Computed values

## EuBi3O4Br4 (P4mm, #99)
r2SCAN+rVV10 results
energy above hull: 3 meV/atom
cohesive energy: 3.93 eV/atom
states at Fermi level: 0.22 per eV per atom
unenhanced Sommerfeld coefficient: 6.2 mJ/(mol K²)
density: 7.76 g/cm³
formation energy with spin-orbit coupling: -1.542 eV/atom

## AuAsTeO6 (P-31c)
r²SCAN results
energy above hull: 132 meV/atom
cohesive energy: 3.62 eV/atom
states at Fermi level: 0.08 per eV per atom
unenhanced Sommerfeld coefficient: 1.62 mJ/(mol K²)
density: 6.99 g/cm³
formation energy with spin-orbit coupling: -0.755 eV/atom

## Ta2RhCu (P4mm)
r²SCAN results
energy above hull: 67 meV/atom
cohesive energy: 6.56 eV/atom
states at Fermi level: 0.60 per eV per atom
unenhanced Sommerfeld coefficient: 5.60 mJ/(mol K²)
density: 14.24 g/cm³
formation energy with spin-orbit coupling: -0.257 eV/atom

## Sr2Ag3AuSb4 (P-4m2)
r2SCAN+rVV10 results
energy above hull: 68 meV/atom
cohesive energy: 3.33 eV/atom
states at Fermi level: 0.26 per eV per atom
unenhanced Sommerfeld coefficient: 6.1 mJ/(mol K²)
density: 7.67 g/cm³
formation energy with spin-orbit coupling: -0.492 eV/atom